Calculated properties

crystal & symmetry & functional & result \\
\hline
Cu2GeS2Te & Imm2 & PBEsol & volume of the unit cell (12 atoms) 244.3 Å³; volume per atom 20.35 Å³ \\
Fe2Al2S5 & P2/c & r2SCAN+rVV10 & volume of the unit cell (18 atoms) 340.6 Å³; volume per atom 18.92 Å³ \\
Ba3Sr2Ti5O15 & C2/m & BLYP & volume of the unit cell (50 atoms) 653.5 Å³ \\
LiCaNiF6 & C2/c & r2SCAN & volume of the unit cell (36 atoms) 427.0 Å³ \\
Ti3V2O6 & C2/m & r2SCAN & volume of the unit cell 447.5 Å³; number of atoms in the cell 44; volume per atom 10.17 Å³ \\
Eu2O2Br & C2/m & r2SCAN+rVV10 & volume of the unit cell 406.4 Å³; number of formula units Z 4 \\
MoVB2 & I41md & SevenNet-0 (machine-learned potential) & volume of the unit cell 156.7 Å³; number of atoms in the cell 16; volume per atom 9.796 Å³ \\
ordered In0.5Al0.5Sb & P3m1 & PBEsol & volume of the unit cell 127.4 Å³; number of atoms in the cell 4 \\
SrGa2Te4 & Cccm & AM05 & volume of the unit cell (Z = 4) 924.6 Å³ \\
InAlO3 & R-3c & PW91 & volume of the unit cell (hexagonal axes) 310.1 Å³; number of formula units Z 6 \\
Pb2Sb3AsO12 & P312 & PBEsol & volume of the unit cell 254.5 Å³; number of formula units Z 1; volume per atom 14.14 Å³ \\
Co2Cu3NiAl6 & Pm & r2SCAN & volume of the unit cell (Z = 1) 145.2 Å³ \\
Cu3ZnS8 & R-3 & r2SCAN & volume of the unit cell (hexagonal axes) 593.6 Å³; number of formula units Z 3 \\
Ca2AuScO4 & P4/mmm & MACE-MPA-0 (machine-learned potential) & volume of the unit cell (8 atoms) 113.0 Å³; volume per atom 14.12 Å³ \\
ordered Na0.25Li0.75I & P21 & r2SCAN+rVV10 & volume of the unit cell (16 atoms) 552.2 Å³ \\
Ba8Bi4Sc3GaO24 & Pm-3m & r2SCAN & volume of the unit cell (40 atoms) 581.2 Å³; volume per atom 14.53 Å³ \\
Ta2VPd9 & P4/mmm & r2SCAN & volume of the unit cell 182.4 Å³; number of formula units Z 1; volume per atom 15.20 Å³ \\
BeCd2Te3 & Cc & r2SCAN & volume of the unit cell (Z = 4) 729.1 Å³ \\
CuHgSCl & P2/m & r2SCAN+rVV10 & volume of the unit cell 171.5 Å³; number of formula units Z 2; volume per atom 21.44 Å³ \\
β-AgI & - & r2SCAN+D4 & volume of the unit cell (4 atoms) 139.8 Å³ \\
B2 LaMg & Pm-3m & r2SCAN+D4 & volume of the unit cell (2 atoms) 62.40 Å³ \\
MoMnAs & F-43m & PET-OMat-S (machine-learned potential) & volume of the unit cell (12 atoms) 180.6 Å³; volume per atom 15.05 Å³ \\
PbMgSe2 & Cm & PET-OMat-S (machine-learned potential) & volume of the unit cell 814.1 Å³; number of formula units Z 8 \\
PdAu2In4 & R-3m & TM & volume of the unit cell (hexagonal axes) 458.6 Å³; number of atoms in the cell 21 \\